formula; symmetry; system; theory; remark; result
C7H5KOS; C2/c, No. 15; electrons; r²SCAN+SOC; -; "Seebeck coefficient α for a doping density of 1e+18/cm³ at 300 K -569 μV K⁻¹; Seebeck coefficient α for a doping density of 1e+19/cm³ at 300 K -372 μV K⁻¹; Seebeck coefficient α for a doping density of 1e+20/cm³ at 300 K -181 μV K⁻¹; Seebeck coefficient α for a doping density of 1e+21/cm³ at 300 K -60 μV K⁻¹"
RePt3; P6_3/mmc, No. 194; -; r2SCAN; -; average volume per atom 15.1 Å³/atom
Ba3Cu2Al2F16; P2_1, No. 4; -; HSE06; -; maximum magnitude of the atomic-sphere moment μ(Cu) 0.82 μB
Li4Ba3Sb4; Immm; -; r²SCAN+rVV10; -; "L* value 66; a* (CIELAB colour) -2; CIELAB b* -7; C* (CIELAB color) 7"
NaCu3Mg2Ru2O12; Pn-3, No. 201; -; r²SCAN+U; -; bulk modulus K 176 GPa
CuNb13O33; C2/m, No. 12; hydrogen in an interstitial position (H_i); r²SCAN with HSE06 band edges; By its imaginary polar vibration the perfect crystal would distort at 0 K, and these numbers are for the undistorted form; donor ionization energy (+/0) 0.00 eV
Ca2Ni3PtAs4; P-4m2, No. 115; -; r2SCAN; -; Fermi-level density of states g(EF) in the presence of SOC 0.50 per eV per atom
Ce3PdPt2InSn2; Amm2; -; r2SCAN; -; "Pt 5d orbital occupancy per atom 8.9; occupied Pt 5d band centre relative to EF -3.53 eV; In 5s orbital occupancy per atom 1.1; occupied In 5s band centre relative to EF -5.67 eV; In 5p orbital occupancy per atom 2.1; occupied In 5p band centre relative to EF -2.39 eV"